Simulation summary

Compound	Space group	Theory	Result
Fr2ZnF5	P4/mmm	r²SCAN	electric field gradient V_zz at Fr 31.3 ×10²¹ V/m²; francium electric field gradient (EFG) asymmetry parameter 0.58; electric field gradient V_zz at Zn -8.70 ×10²¹ V/m²; zinc electric field gradient (EFG) asymmetry parameter 0.00; absolute value of eQV_zz/h at the zinc nucleus 25.7 MHz; highest ν_NQR(Zn) 7.70 MHz
Ba2Ag3Zn4Ga	P-4m2	r²SCAN	electric field gradient V_zz at Ba -1.39 ×10²¹ V/m²; barium electric field gradient (EFG) asymmetry parameter 0.59; absolute value of eQV_zz/h at the barium nucleus 7.92 MHz; highest ν_NQR(Ba) 4.18 MHz; electric field gradient V_zz at Ga -3.16 ×10²¹ V/m²; gallium electric field gradient (EFG) asymmetry parameter 0.00
BaAg(SeO4)2	P-1	r²SCAN	electric field gradient V_zz at Ag -15.0 ×10²¹ V/m²; silver electric field gradient (EFG) asymmetry parameter 0.18; electric field gradient V_zz at Ba 4.01 ×10²¹ V/m²; barium electric field gradient (EFG) asymmetry parameter 0.79; absolute value of eQV_zz/h at the barium nucleus 22.9 MHz; highest ν_NQR(Ba) 12.6 MHz
Cu2ZnTiS4	I-42m	r²SCAN	electric field gradient V_zz at S 2.38 ×10²¹ V/m²; sulfur electric field gradient (EFG) asymmetry parameter 0.72; absolute value of eQV_zz/h at the sulfur nucleus 3.99 MHz; highest ν_NQR(S) 2.16 MHz
Rb2CuMgCl5	Cmc21	r²SCAN+rVV10	electric field gradient V_zz at Cu 7.75 ×10²¹ V/m²; copper electric field gradient (EFG) asymmetry parameter 0.27; absolute value of eQV_zz/h at the copper nucleus 41.2 MHz; highest ν_NQR(Cu) 20.9 MHz; electric field gradient V_zz at Mg -0.97 ×10²¹ V/m²; magnesium electric field gradient (EFG) asymmetry parameter 0.71
C8H7IO2Ru	P-1	r²SCAN+rVV10	electric field gradient V_zz at Ru 10.6 ×10²¹ V/m²; ruthenium electric field gradient (EFG) asymmetry parameter 0.66; absolute value of eQV_zz/h at the ruthenium nucleus 118 MHz; highest ν_NQR(Ru) 33.2 MHz; electric field gradient V_zz at I 67.6 ×10²¹ V/m²; iodine electric field gradient (EFG) asymmetry parameter 0.05
NiRhO2	Pmmm	r²SCAN+U	electric field gradient V_zz at Ni -19.2 ×10²¹ V/m²; nickel electric field gradient (EFG) asymmetry parameter 0.03; absolute value of eQV_zz/h at the nickel nucleus 75.1 MHz; highest ν_NQR(Ni) 37.5 MHz; electric field gradient V_zz at Rh 9.38 ×10²¹ V/m²; rhodium electric field gradient (EFG) asymmetry parameter 0.41
Cs3BaMg2Br9	P-3m1	r²SCAN+rVV10	electric field gradient V_zz at Ba -4.57 ×10²¹ V/m²; barium electric field gradient (EFG) asymmetry parameter 0.00; absolute value of eQV_zz/h at the barium nucleus 26.1 MHz; highest ν_NQR(Ba) 13.0 MHz; electric field gradient V_zz at Mg 0.071 ×10²¹ V/m²; magnesium electric field gradient (EFG) asymmetry parameter 0.00
MnCN2	R-3m	r²SCAN	electric field gradient V_zz at N 1.54 ×10²¹ V/m²; nitrogen electric field gradient (EFG) asymmetry parameter 0.00; absolute value of eQV_zz/h at the nitrogen nucleus 0.761 MHz; highest ν_NQR(N) 0.571 MHz
Ag4Au5	I4/mmm	r²SCAN	electric field gradient V_zz at Ag 1.38 ×10²¹ V/m²; silver electric field gradient (EFG) asymmetry parameter 0.67
C7H3N2NaO6	P3121	r²SCAN+rVV10	electric field gradient V_zz at Na -0.71 ×10²¹ V/m²; sodium electric field gradient (EFG) asymmetry parameter 0.51; absolute value of eQV_zz/h at the sodium nucleus 1.79 MHz; highest ν_NQR(Na) 0.933 MHz; electric field gradient V_zz at N -2.49 ×10²¹ V/m²; nitrogen electric field gradient (EFG) asymmetry parameter 0.07
Ni4Sb3As	P-6m2	r²SCAN	electric field gradient V_zz at As 5.91 ×10²¹ V/m²; arsenic electric field gradient (EFG) asymmetry parameter 0.00; absolute value of eQV_zz/h at the arsenic nucleus 44.4 MHz; highest ν_NQR(As) 22.2 MHz
InHfTe2	R3m	r²SCAN+rVV10	electric field gradient V_zz at In 4.35 ×10²¹ V/m²; indium electric field gradient (EFG) asymmetry parameter 0.00; absolute value of eQV_zz/h at the indium nucleus 81.1 MHz; highest ν_NQR(In) 13.5 MHz; electric field gradient V_zz at Hf -9.62 ×10²¹ V/m²; hafnium electric field gradient (EFG) asymmetry parameter 0.00
Y2NiAu3Al4	P-4m2	r²SCAN	electric field gradient V_zz at Y 3.25 ×10²¹ V/m²; yttrium electric field gradient (EFG) asymmetry parameter 0.24; electric field gradient V_zz at Ni -1.18 ×10²¹ V/m²; nickel electric field gradient (EFG) asymmetry parameter 0.00; absolute value of eQV_zz/h at the nickel nucleus 4.63 MHz; highest ν_NQR(Ni) 2.32 MHz
Sr3ZnCoO6	C2/c	r²SCAN+U	electric field gradient V_zz at Zn -5.16 ×10²¹ V/m²; zinc electric field gradient (EFG) asymmetry parameter 0.15; absolute value of eQV_zz/h at the zinc nucleus 15.2 MHz; highest ν_NQR(Zn) 4.54 MHz; electric field gradient V_zz at Co -14.4 ×10²¹ V/m²; cobalt electric field gradient (EFG) asymmetry parameter 0.49
NiMnTe6	R-3	r²SCAN	electric field gradient V_zz at Ni -0.57 ×10²¹ V/m²; nickel electric field gradient (EFG) asymmetry parameter 0.00; absolute value of eQV_zz/h at the nickel nucleus 2.24 MHz; highest ν_NQR(Ni) 1.12 MHz; electric field gradient V_zz at Mn 1.69 ×10²¹ V/m²; manganese electric field gradient (EFG) asymmetry parameter 0.00
C11H17Br2InN4OS	P-1	r²SCAN+rVV10	electric field gradient V_zz at In 13.8 ×10²¹ V/m²; indium electric field gradient (EFG) asymmetry parameter 0.19; absolute value of eQV_zz/h at the indium nucleus 257 MHz; highest ν_NQR(In) 42.7 MHz; electric field gradient V_zz at O -17.5 ×10²¹ V/m²; oxygen electric field gradient (EFG) asymmetry parameter 0.76
Zr2Au3Al2	C2/m	r²SCAN	electric field gradient V_zz at Zr 0.83 ×10²¹ V/m²; zirconium electric field gradient (EFG) asymmetry parameter 0.26; absolute value of eQV_zz/h at the zirconium nucleus 3.54 MHz; highest ν_NQR(Zr) 1.05 MHz; electric field gradient V_zz at Al 1.08 ×10²¹ V/m²; aluminum electric field gradient (EFG) asymmetry parameter 0.73
Ba2SrTaO6	C2/m	r²SCAN	electric field gradient V_zz at Ba -5.06 ×10²¹ V/m²; barium electric field gradient (EFG) asymmetry parameter 0.87; absolute value of eQV_zz/h at the barium nucleus 28.8 MHz; highest ν_NQR(Ba) 16.1 MHz; electric field gradient V_zz at Sr -3.70 ×10²¹ V/m²; strontium electric field gradient (EFG) asymmetry parameter 0.04
Li2PbHgF8	C2/m	r²SCAN	electric field gradient V_zz at Li 0.081 ×10²¹ V/m²; absolute value of eQV_zz/h at the lithium nucleus 0.079 MHz; highest ν_NQR(Li) 0.040 MHz; electric field gradient V_zz at Pb -23.0 ×10²¹ V/m²; lead electric field gradient (EFG) asymmetry parameter 0.77
beta-K2CO3	-	r²SCAN	electric field gradient V_zz at C 3.11 ×10²¹ V/m²; carbon electric field gradient (EFG) asymmetry parameter 0.01
Nb2Rh2In	P4/mbm	r²SCAN	electric field gradient V_zz at Nb 10.5 ×10²¹ V/m²; niobium electric field gradient (EFG) asymmetry parameter 0.01; absolute value of eQV_zz/h at the niobium nucleus 81.6 MHz; highest ν_NQR(Nb) 13.6 MHz; electric field gradient V_zz at Rh -3.62 ×10²¹ V/m²; rhodium electric field gradient (EFG) asymmetry parameter 0.11
Pt3BiSbSe2	C2/m	r²SCAN	electric field gradient V_zz at Bi 18.2 ×10²¹ V/m²; bismuth electric field gradient (EFG) asymmetry parameter 0.89; absolute value of eQV_zz/h at the bismuth nucleus 186 MHz; highest ν_NQR(Bi) 28.9 MHz; electric field gradient V_zz at Sb -6.59 ×10²¹ V/m²; antimony electric field gradient (EFG) asymmetry parameter 0.05
TlGdSeS	R3m	r²SCAN+rVV10	electric field gradient V_zz at Se 3.24 ×10²¹ V/m²; selenium electric field gradient (EFG) asymmetry parameter 0.01; electric field gradient V_zz at S 0.91 ×10²¹ V/m²; sulfur electric field gradient (EFG) asymmetry parameter 0.02; absolute value of eQV_zz/h at the sulfur nucleus 1.52 MHz; highest ν_NQR(S) 0.761 MHz
HfIrPdGa	I-4m2	r²SCAN	electric field gradient V_zz at Ga 2.58 ×10²¹ V/m²; gallium electric field gradient (EFG) asymmetry parameter 0.00; absolute value of eQV_zz/h at the gallium nucleus 10.7 MHz; highest ν_NQR(Ga) 5.34 MHz
CaPd4P2	Cmmm	r²SCAN	electric field gradient V_zz at Ca -1.91 ×10²¹ V/m²; calcium electric field gradient (EFG) asymmetry parameter 0.33; absolute value of eQV_zz/h at the calcium nucleus 1.89 MHz; highest ν_NQR(Ca) 0.399 MHz; electric field gradient V_zz at P 5.04 ×10²¹ V/m²; phosphorus electric field gradient (EFG) asymmetry parameter 0.01
HfZrSbP	P-3m1	r²SCAN	electric field gradient V_zz at Hf -5.85 ×10²¹ V/m²; hafnium electric field gradient (EFG) asymmetry parameter 0.00; absolute value of eQV_zz/h at the hafnium nucleus 477 MHz; highest ν_NQR(Hf) 102 MHz; electric field gradient V_zz at Zr -1.57 ×10²¹ V/m²; zirconium electric field gradient (EFG) asymmetry parameter 0.00
BaY2O4	Cmcm	r²SCAN	electric field gradient V_zz at Ba -6.23 ×10²¹ V/m²; barium electric field gradient (EFG) asymmetry parameter 0.76; absolute value of eQV_zz/h at the barium nucleus 35.6 MHz; highest ν_NQR(Ba) 19.4 MHz; electric field gradient V_zz at Y -7.53 ×10²¹ V/m²; yttrium electric field gradient (EFG) asymmetry parameter 0.98
La2NiAl10	I4/mmm	r²SCAN	electric field gradient V_zz at La 5.96 ×10²¹ V/m²; lanthanum electric field gradient (EFG) asymmetry parameter 0.00; absolute value of eQV_zz/h at the lanthanum nucleus 29.7 MHz; highest ν_NQR(La) 6.36 MHz; electric field gradient V_zz at Ni 0.03 ×10²¹ V/m²
Cs2CdTiS4	Fddd	r²SCAN+rVV10	electric field gradient V_zz at Ti -0.86 ×10²¹ V/m²; titanium electric field gradient (EFG) asymmetry parameter 0.95; absolute value of eQV_zz/h at the titanium nucleus 5.12 MHz; highest ν_NQR(Ti) 0.991 MHz; electric field gradient V_zz at S 5.88 ×10²¹ V/m²; sulfur electric field gradient (EFG) asymmetry parameter 0.25
LaMg4Ir2	P42/mnm	r²SCAN	electric field gradient V_zz at Mg 2.16 ×10²¹ V/m²; magnesium electric field gradient (EFG) asymmetry parameter 0.73
orthorhombic Cu2ZnGeS4	-	r²SCAN	electric field gradient V_zz at Cu -1.74 ×10²¹ V/m²; copper electric field gradient (EFG) asymmetry parameter 0.71; absolute value of eQV_zz/h at the copper nucleus 9.27 MHz; highest ν_NQR(Cu) 5.01 MHz; electric field gradient V_zz at Zn 1.11 ×10²¹ V/m²; zinc electric field gradient (EFG) asymmetry parameter 0.43